magnesium tetraboride (MgB4) in Pnma; DFT-r2SCAN; isochoric heat capacity (50 K): 4.0 J/(mol K); isochoric heat capacity (100 K): 16.0 J/(mol K); isochoric heat capacity (200 K): 44.0 J/(mol K); isochoric heat capacity (298 K): 68.0 J/(mol K); isochoric heat capacity (600 K): 103.5 J/(mol K); isochoric heat capacity (1000 K): 116.0 J/(mol K) [expt.: heat capacity 70.35 J/(mol K) (299.53 K, corrected for impurities)]
MgRh2IrO6 in R3; DFT-r2SCAN; isochoric heat capacity (50 K): 16 J/(mol K); isochoric heat capacity (100 K): 57 J/(mol K); isochoric heat capacity (200 K): 135 J/(mol K); isochoric heat capacity (298 K): 181 J/(mol K); isochoric heat capacity (600 K): 229 J/(mol K); isochoric heat capacity (1000 K): 242 J/(mol K)